DFT results

[r2SCAN] LiZnPS₄ [I4̄]: modulus of rigidity = 16.9 GPa, elastic modulus (E) = 43 GPa
[PET-OMAD-S (machine-learned potential)] TiTaAl₂ [P4/mmm]: minimum optical phonon frequency ω_min at the Γ point (imaginary modes negative) = 134.9 cm^-1
[r2SCAN] LaRu2Zn2 [P4/nmm]: mass density = 8.58 g/cm³, cohesive energy = 3.97 eV per atom, total DOS at the Fermi energy = 0.58 per eV per atom
[r2SCAN] NaYRuH6 [F-43m]: heat of formation = -0.59 eV per atom
[PBEsol] HfZr3N4 [I4/mmm]: minimum optical phonon frequency ω_min at the Γ point (imaginary modes negative) = 136.2 cm^-1, basal-plane ρe-ph at 300 K = 11.24 μΩ·cm, ρph(300 K) along c = 13.73 μΩ·cm, electron-phonon mass enhancement parameter λ = 0.684, mean free path of electrons at 300 K = 6.125 nm
[PBE] Mn₂Hf₃O₈ [C2/m]: largest atom-resolved magnetic moment = 3.87 μ_B, net magnetization = 0.00 T
[r2SCAN+rVV10] Li₃YBi₂ [Pmn2₁]: mass density = 6.21 g/cm³, signed distance to the hull of all other phases (positive above) = 37 meV per atom, cohesive energy = 3.16 eV per atom
[PBE] TaWN₂ [P6̄m2]: calculated Eg = 0.00 eV